NaIn2BiI6 (space group R3, rhombohedral); HSE; calculated lowest direct bandgap 2.686 eV